According to PW91, wurtzite BN has a unit cell volume (4 atoms) of 24.02 Å³ and a volume per atom of 6.005 Å³. At the r²SCAN level, MnPtCu2 (I4/mmm, #139) shows a unit-cell volume (Z = 2) of 105.9 Å³ and a volume per atom of 13.24 Å³. At the r²SCAN level, AgMg5S6 (C2/m, #12) shows a unit cell volume (Z = 2) of 430.3 Å³. At the SevenNet-0 (machine-learned potential) level, Pb5S3Te2 (I4/mmm, #139) shows a unit-cell volume of 609.2 Å³ and a number of formula units Z of 2. At the r²SCAN level, Li2TiH6 (P-62m, #189) shows a unit cell volume (9 atoms) of 61.92 Å³ and a volume per atom of 6.880 Å³. According to PET-OMat-S (machine-learned potential), cubic K2SiF6 (Fm-3m) has a unit cell volume of 563.3 Å³ and a number of atoms in the cell of 36. At the rVV10 level, Li3Ga3SSe5 (Cm) shows a unit cell volume (Z = 2) of 553.9 Å³. According to GGA-PBEsol, Mg3TaPd4 (P4/mmm, #123) has a conventional cell volume (Z = 1) of 124.2 Å³ and a volume per atom of 15.53 Å³. At the r²SCAN+SOC level, Sr2BaAl (P4mm) shows a cell volume V (Z = 1) of 182.3 Å³. At the r²SCAN+rVV10 level, K3NaP2O6F2 (P-3m1) shows a unit-cell volume of 204.0 Å³ and a number of atoms in the cell of 14. According to GGA-PBEsol, calcite-type AlBO3 (R-3c, #167) has a cell volume (hexagonal axes, Z = 6) of 238.3 Å³. According to GGA-PBEsol, TiCr5 (C2/m, #12) has a unit cell volume of 141.4 Å³, a number of formula units Z of 2 and a volume per atom of 11.78 Å³. According to r²SCAN+rVV10, Bi2Te (P-3m1, #164) has a cell volume of 314.9 Å³ and a number of atoms in the cell of 9. At the r²SCAN level, K2InBiIBr5 (P1, #1) shows a unit-cell volume (Z = 1) of 402.9 Å³ and a volume per atom of 40.29 Å³. According to LDA, Co3Pt2Ni3 (P-4m2, #115) has a unit cell volume of 90.80 Å³, a number of formula units Z of 1 and a volume per atom of 11.35 Å³. According to r²SCAN, Pd3Se8 (R-3, #148) has a cell volume V (hexagonal axes, 33 atoms) of 710.5 Å³. At the r²SCAN level, TaNi9Si2 (P4/mmm) shows a unit-cell volume of 131.4 Å³ and a number of atoms in the cell of 12. At the PET-OMat-S (machine-learned potential) level, VSi3C4 (P3m1, #156) shows a volume of the conventional unit cell of 86.27 Å³, a number of formula units Z of 1 and a volume per atom of 10.78 Å³. At the r²SCAN level, MgZnSe2 (P3m1, #156) shows a cell volume V of 97.88 Å³, a number of formula units Z of 1 and a volume per atom of 24.47 Å³. According to r²SCAN, PdCuSn (P-62m, #189) has a volume of the conventional unit cell of 152.6 Å³ and a number of formula units Z of 3. According to GGA-PBE, GdO(OH) (P21/m) has a conventional cell volume (Z = 2) of 94.88 Å³ and a volume per atom of 11.86 Å³. According to r²SCAN+rVV10, Rb2SnTe2 (Cmc21) has a cell volume of 829.0 Å³ and a number of formula units Z of 4. According to HSE, CaNbB4 (P6/mmm) has a unit cell volume of 62.14 Å³ and a number of atoms in the cell of 6. According to r²SCAN+rVV10, Bi2PtO2Br4 (Pnnm) has a cell volume V (Z = 2) of 412.6 Å³. According to LDA, In2Ga2P3Sb (Amm2, #38) has a unit cell volume of 391.6 Å³ and a number of formula units Z of 2. According to GGA-PBEsol, Zr2AgAl (P4/mmm, #123) has a unit cell volume (4 atoms) of 75.17 Å³ and a volume per atom of 18.79 Å³. At the r²SCAN+U level, BaCo2GeO6 (R-3c, #167) shows a volume of the conventional unit cell (hexagonal axes) of 781.8 Å³ and a number of formula units Z of 6. According to AM05, CsGdCdSe3 (Cmcm, #63) has a unit-cell volume of 768.5 Å³, a number of formula units Z of 4 and a volume per atom of 32.02 Å³. At the r²SCAN level, Y4PtSe3 (Cmmm) shows a cell volume V (Z = 2) of 391.4 Å³. At the HSE level, HfNbSn (I4mm, #107) shows a cell volume of 121.3 Å³ and a number of formula units Z of 2. According to r²SCAN+rVV10, Ru3Ge2 (P-6m2, #187) has a unit cell volume of 76.91 Å³ and a number of atoms in the cell of 5. At the r²SCAN level, Li2MoO4 (I-4, #82) shows a cell volume V (Z = 2) of 185.9 Å³ and a volume per atom of 13.28 Å³.